Computed values

With HSE06, we obtain for the point defect Si_Al in Al2 O7 Si2 (C2/c) a transition level above valence band (-2/-3) of 6.83 eV and a transition level below conduction band (-2/-3) of 0.36 eV.

With r2SCAN, we obtain for C3 In3 Ti4 V2 (C2/c) a field gradient Vzz (V) of 3.71 ×10²¹ V/m², a field gradient's asymmetry (V) of 0.19, a quadrupole coupling size (V) of 4.66 MHz and a highest NQR line (V) of 0.995 MHz.

With r2SCAN with HSE06 band edges, we obtain for the point defect N_O in baddeleyite-type TiO2 (4e site, x = 0.05, y = 0.74, z = 0.54, in the growth limit that most favours the defect) (remark: further charges may be stable) a formation energy with Fermi level in mid gap of 2.35 eV.

Calculations on In2 O7 Sn2 (Fd-3m) with r2SCAN yield a field gradient Vzz (In) of -8.44 ×10²¹ V/m², a field gradient's asymmetry (In) of 0.00, a quadrupole coupling size (In) of 157 MHz, a highest NQR line (In) of 26.2 MHz, a field gradient Vzz (Sn) of 11.1 ×10²¹ V/m² and a field gradient's asymmetry (Sn) of 0.00.

Calculations on the (10-11) surface of MgO (P63/mmc) with r2SCAN (remark: may be polar) yield a surface energy of 1.89 J/m2. Experimentally, MgO (Fm-3m) has a mean surface energy of 1 J/m² (298 K, in vacuum).

With r2SCAN, we obtain for ordered La3Mg0.5Zn0.5 (I4/mmm) a resistivity times mean free path along worst axis of 80.1 ×10⁻¹⁶ Ω m².

With r2SCAN+rVV10, we obtain for Bi(0001) on LiCl(001) (rock salt structure) (remark: this method failed a lab check: a work of adhesion's change between two substrates) a work of separation of 0.22 J/m² and a work of adhesion (at most twice the metal's surface energy) of 0.22 J/m².

With r2SCAN, we obtain for CaPd5Bi2 (Immm) a colour CIELAB (L*) of 79, a colour CIELAB (a*) of 1, a colour CIELAB (b*) of 4 and a colour CIELAB (C*) of 4.

Calculations on 2H-SnS2 (P-3m1) with HSEsol yield a formation energy of -0.46 eV/atom. When it is measured, the formation enthalpy is -36.7 kcal/mol (berndtite).

With r2SCAN, we obtain for the point defect V_Mo^{0} in α-Na2MoO4 (Mo-rich chemical potentials) a formation energy of 12.84 eV.

Calculations on the point defect Ni_V in Ba1 O21 V8 (P-1) (crystallographic site 2i, (x, y, z) = (0.46, 0.18, 0.08)) with r2SCAN with HSE06 band edges (remark: further charges may be stable) yield a transition level above valence band (-1/-2) of 1.72 eV and a transition level below conduction band (-1/-2) of 0.69 eV.

With r2SCAN, we obtain for Ba1 Ge1 Zn1 (P-6m2) an elastic constant (C11) of 100 GPa, an elastic constant (C12) of 28.3 GPa, an elastic constant (C13) of 16.8 GPa, an elastic constant (C33) of 84.1 GPa and an elastic constant (C44) of 26.0 GPa.